formula, symmetry, case, functional, remark, result
Hf₂Ti₂Pd, "I4/mmm, #139", compare: mixture, RPBE, -, RPBE equilibrium volume 19.20 A^3/atom; formation energy computed using the RPBE functional -0.247 eV atom⁻¹; maximum local magnetic moment (RPBE) 0.68 μB
Y₃CuO₆, "P-1, #2", -, Boltzmann equation in the hybrid HSE06, -, proportion of κ_lat carried by interband phonon tunnelling at room temperature in HSE06 7.00 %; HSE06 Boltzmann-transport lattice thermal conductivity anisotropy (highest/lowest direction) at room temperature 1.42; LTC in the most thermally resistive direction at room temperature from the phonon Boltzmann equation at the HSE06 level 5.09 W/m-K; mean fractional phonon linewidth ⟨Γ/ω⟩ at room temperature from HSE06 3.2 %; HSE06-BTE ⟨κ_l⟩ at room temperature 6.17 W/m-K
Y2AuPt3, P4mm, -, DFT-r2SCAN, -, frequency of the lowest Γ-point optical mode (negative values denote imaginary frequencies) 19.29 1/cm
monoclinic Pt₅Se₄ (001) on an orthorhombic SrSnO₃ (001) substrate, -, -, r2SCAN+rVV10 with HSE06 band edges, this method failed a lab check: a barrier's change between two metals on one substrate, Schottky barrier height for electrons 0.68 eV; Schottky barrier height for holes 2.89 eV